barium rhodium phosphide (BaRhP) (space group No. 64) was studied in r2SCAN, where its states at the Fermi level equals 0.79 per eV per atom. yttrium copper manganese germanide (YCuMnGe$_2$) (space group No. 119) (+1.5% [110] uniaxial strain, lateral dimensions fixed) was studied in r²SCAN+rVV10, where its density of states within about 0.2 eV of the Fermi level equals 0.398 states/eV per atom, its spin polarisation near the Fermi level equals -36.13 %, its largest spin moment on one atom equals 3.651 μB, its energy relative to the unstrained cell equals 2.020 meV/atom and its uniaxial stress, positive in tension equals 2.460 GPa. Within r2SCAN, Pr$_2$SiO$_4$CN$_2$ (space group No. 2) is found to have an electron Frohlich coupling of 3.62, an electron polaron binding of 205 meV, an electron polaron mass of 3.0 m_e, a hole Frohlich coupling of 4.62, a hole polaron binding of 263 meV and a mean longitudinal polar phonon of 54 meV. the Ta-V-Pt compound Ta$_2$VPt (space group No. 40) was studied in r2SCAN, where its field gradient Vzz (V) equals -1.31 ×10²¹ V/m², its quadrupole coupling size (V) equals 1.65 MHz and its highest NQR line (V) equals 0.354 MHz. Within r2SCAN, BaZn$_2$As$_2$O$_8$ (space group No. 148) is found to have a rms displacement at 298 K (Ba, c) of 0.116 Å, a rms displacement at 298 K (Ba, perpendicular to c) of 0.105 Å, a rms displacement at 298 K (Zn, c) of 0.107 Å, a rms displacement at 298 K (Zn, perpendicular to c) of 0.078 Å, a rms displacement at 298 K (As, c) of 0.085 Å and a rms displacement at 298 K (As, perpendicular to c) of 0.068 Å. Sc$_2$Te$_3$(001) with a LiGa(110) overlayer was studied in r²SCAN+rVV10, where its shortest distance across equals 2.68 Å and its interface dipole equals -1.12 eV. Within r²SCAN+rVV10, a-Al$_{0.5}$Y$_{0.28}$Sc$_{0.13}$La$_{0.09}$O$_{1.5}$ (remark: a learned potential made the glass) is found to have a density of 4.238 g/cm³, a Young's modulus of 120.325 GPa, a mean coordination of the cations of 5.388, a mean bond length of 2.100 Å and a formation energy of -3.540 eV/atom. Electrons in the conduction band of Hg$_2$GeSiP$_4$ (space group No. 82) was studied in r²SCAN with spin–orbit coupling, where its highest power factor over relaxation time (with a coefficient of at least 100 microvolt per K, 300 K) equals 5.1 ×10¹⁰ W/(m K² s), its highest power factor over relaxation time (with a coefficient of at least 100 microvolt per K, 600 K) equals 18 ×10¹⁰ W/(m K² s) and its highest power factor over relaxation time (with a coefficient of at least 100 microvolt per K, 900 K) equals 42 ×10¹⁰ W/(m K² s). Mg2HgZn2Se5 (space group I-4m2) (element: Hg) was studied in r²SCAN, harmonic, where its lowest optical phonon at Γ (negative if imaginary) by r2SCAN equals 22 cm⁻¹, its highest phonon at Γ without the LO shift by r2SCAN equals 336 cm⁻¹, its lowest phonon among the waves that double the cell (negative if imaginary) by r2SCAN equals 15 cm⁻¹, its most imaginary phonon (negative, or 0 if there is none) by r2SCAN equals 0 cm⁻¹, its top of the phonon spectrum by r2SCAN equals 336 cm⁻¹ and its mean phonon frequency by r2SCAN equals 157 cm⁻¹. Within r2SCAN, the Mg-In-Al compound Mg$_4$In$_5$Al (space group No. 83) is found to have an absorption of a small sphere in water (400 to 700 nm) of 4.6 μm²/μm³ and an absorption of a small sphere in water (700 to 1350 nm) of 1.6 μm²/μm³. copper ruthenium oxide (Cu$_5$RuO$_4$) (space group No. 12) was studied in r2SCAN, where its formation energy equals -0.62 eV/atom. Within r2SCAN, the Hf-Ru-Zn compound Hf$_3$Ru$_4$Zn (space group No. 123) is found to have a volume of 16.0 Å³/atom. An arsenic atom occupying a phosphorus lattice site (As$_{\mathrm{P}}$) in strontium phosphide (Sr$_3$P$_{14}$) (space group No. 14) (4e Wyckoff site, (x, y, z) = (0.43, 0.55, 0.82)) was studied in r²SCAN with HSE06 band edges (remark: further charges may be stable), where its transition level above valence band (+2/0) equals 0.21 eV and its transition level below conduction band (+2/0) equals 2.33 eV. AlC$_4$N$_2$H$_4$Br$_3$ (space group No. 15) was studied in r²SCAN+rVV10, where its elastic constant (C44) equals 5.1 GPa, its elastic constant (C55) equals 22.8 GPa, its elastic constant (C66) equals 7.8 GPa, its elastic constant (C15) equals 9.7 GPa, its elastic constant (C25) equals -2.9 GPa and its elastic constant (C35) equals 25.3 GPa. Within r²SCAN with spin–orbit coupling, hole transport in ScCuCaSeS$_2$ (space group No. 63) (remark: The undoped crystal's own electrons and holes change the coefficient by 10 μV/K or more up to 10¹⁸ per cm³ at 900 K, and the second set's often at heavier doping and lower temperature too. Those values hang on the gap, and on giving electrons and holes the same relaxation time. r2SCAN usually makes a gap too narrow. HSE06 gives these bands a gap of 1.64 eV) is found to have a Seebeck coefficient at 300 K (doping 1e+18 per cm³) of 532 μV/K, a Seebeck coefficient at 300 K (doping 1e+19 per cm³) of 338 μV/K, a Seebeck coefficient at 300 K (doping 1e+20 per cm³) of 172 μV/K and a Seebeck coefficient at 300 K (doping 1e+21 per cm³) of 62 μV/K. Within TPSS, lanthanum gallium telluride (LaGaTe$_2$) (space group No. 31) is found to have an onset of strong absorption (10 per μm) of 1.651 eV, a reflectance at 589 nm of 49.45 %, an extinction coefficient at 589 nm of 1.730, a refractive index at 193 nm of 0.902 and an extinction coefficient at 193 nm of 2.181.